Ga2TeSe (#187) by PET-OMat-S+D3(BJ) (machine-learned potential) => volume of the conventional unit cell 217.4 Å³, number of formula units Z 2, volume per atom 27.17 Å³